| Compound | Symmetry | Method | Result |
|---|---|---|---|
| HfSi | P63/mmc | PBE | cell volume V 80.43 Å³; number of formula units Z 2 |
| Mg₃Sb₂ (magnesium antimonide) | Pn-3m, #224 | MACE-MPA-0 (machine-learned potential) | cell volume V (Z = 2) 299.5 Å³; volume per atom 29.95 Å³ |
| TmCuO₃ (thulium copper oxide) | P6₃/mmc, #194 | r²SCAN | cell volume V (10 atoms) 117.6 Å³ |
| Li₃Te₂ (lithium telluride) | P-3m1, #164 | r²SCAN | cell volume V (80 atoms) 1938 Å³ |